Calculated properties

compound	symmetry	method	result
rock-salt indium nitride	Fm-3m, cubic	SevenNet-l3i5 (machine-learned potential)	cell volume V 104.5 Å³; number of formula units Z 4; volume per atom 13.07 Å³
PbBiO2Cl	Cmcm	HSE06	volume of the unit cell (Z = 4) 397.4 Å³; volume per atom 19.87 Å³